Calculated properties

With r2SCAN+rVV10, we obtain for barium lanthanum bismuth oxide (Ba2LaBiO6) (#12) a density ρ of 7.08 g/cm3, a ΔE vs. competing phases of -66 meV atom⁻¹ and a cohesive energy (E_coh) of 5.50 eV/atom.
With r2SCAN+rVV10, we obtain for In2O3-MgO-SnO2-Al2O3 glass (molar ratio 33.8:38.6:23.4:4.1) (remark: a learned potential made the glass) a density ρ of 5.811 g/cm3, a modulus of elasticity of 120.133 GPa, an average cation coordination number of 5.384, a mean bond length of 2.099 angstrom and an energy of formation from the elements of -2.120 eV/atom.
Calculations on manganese cobalt germanide (Mn2CoGe) (#216) (-3% biaxial strain in the (001) plane) with r²SCAN (remark: doubtful: two programs disagree under PBEsol) yield a density ρ of 7.635 g/cm3, a mean nearest-neighbour distance of 2.578 angstrom, a minimum first-shell distance around Mn of 2.578 angstrom, a longest center-to-vertex distance in the Mn coordination polyhedron of 2.578 angstrom and a lattice strain perpendicular to the (001) planes of 5.931 %.
Calculations on copper cadmium gallium sulfide (CuCdGaS3) (#20) with r2SCAN+rVV10 yield a density ρ of 4.64 g/cm3, a ΔE vs. competing phases of 22 meV atom⁻¹ and a cohesive energy (E_coh) of 3.66 eV/atom.
Calculations on ZnBe2S3 (Fdd2) with r2SCAN+rVV10 yield a density ρ of 3.12 g/cm3, a ΔE vs. competing phases of 17 meV atom⁻¹ and a cohesive energy (E_coh) of 4.24 eV/atom.
Calculations on Fe4P2Si2Sr (#129) with r²SCAN yield a density ρ of 5.56 g/cm3, a ΔE vs. competing phases of 19 meV atom⁻¹, a cohesive energy (E_coh) of 4.60 eV/atom and a total density of states (TDOS) at EF of 0.17 per eV per atom.
With r2SCAN+rVV10, we obtain for C6H4O4N2·H2O (#2) a density ρ of 1.80 g/cm3, a ΔE vs. competing phases of 223 meV atom⁻¹ and a cohesive energy (E_coh) of 4.97 eV/atom.
With r²SCAN, we obtain for Hg4S7SeZn4 (#156) a density ρ of 6.173 g/cm3, a mean nearest-neighbour distance of 2.404 angstrom, an a-axis lattice constant of 3.989 angstrom, a c of 26.69 angstrom and an average distance from the Hg site to its 4 nearest neighbors of 2.556 angstrom.
With r²SCAN, we obtain for uranium rhenium silicide (U4Re7Si6) (#229) a density ρ of 14.48 g/cm3, a ΔE vs. competing phases of -51 meV atom⁻¹, a cohesive energy (E_coh) of 6.52 eV/atom and a total density of states (TDOS) at EF of 0.51 per eV per atom.
With r²SCAN, we obtain for LuNi4As2 (P42/mnm) a density ρ of 9.81 g/cm3, a ΔE vs. competing phases of -6 meV atom⁻¹, a cohesive energy (E_coh) of 4.72 eV/atom and a total density of states (TDOS) at EF of 0.64 per eV per atom.
Calculations on amorphous Al69Ti31 oxide with r2SCAN+rVV10 (remark: a learned potential made the glass) yield a density ρ of 3.47 g/cm3.
Calculations on the Mo-Ir-Pt compound MoIr5Pt3 (#166) with r²SCAN yield a density ρ of 20.67 g/cm3, a ΔE vs. competing phases of 30 meV atom⁻¹, a cohesive energy (E_coh) of 6.62 eV/atom and a total density of states (TDOS) at EF of 0.98 per eV per atom.